Compound, Symmetry, Theory, Total spin moment per formula unit [μB]
BiY₄As₂, Cmcm, r2SCAN+rVV10, 0.32